[r²SCAN] CaBi4O9 (P2/c): unit cell volume (28 atoms) = 411.9 Å³, volume per atom = 14.71 Å³